Simulation summary

| crystal | symmetry | theory | remark | 16 component of the elastic stiffness tensor in Voigt notation [GPa] |
|---|---|---|---|---|
| Zr$_9$Pt$_{11}$ | I4/m | DFT-r2SCAN | elastically unstable | -35.8 |